Calculated properties

We ran r²SCAN on Ca2YCu2Si2S in R-3m and found that its net magnetic moment is 0.00 μB/atom.
When MgMnPt4Au2N2 in I4/mmm is calculated with r²SCAN (remark: not the ground state), the net magnetic moment is 0.38 μB/atom.
We ran r2SCAN+U on CeBiFe2O6 in Pc and found that its net magnetic moment is 0.10 μB/atom.
We ran r2SCAN+U on AgMnPuO6 in P-31c and found that its net magnetic moment is 0.44 μB/atom.
We ran GGA-PBEsol on ZrTiCl6 in Fm-3m (remark: not the ground state) and found that its net magnetic moment is 0.19 μB/atom.
We ran r²SCAN on BaPbBi4NiTiSi12O36 in P312 and found that its net magnetic moment is 0.00 μB/atom.
When TiGeO4 in P2/c is calculated with r²SCAN, the net magnetic moment is 0.00 μB/atom.
When NbVP4 in Cm is calculated with r²SCAN, the net magnetic moment is 0.00 μB/atom.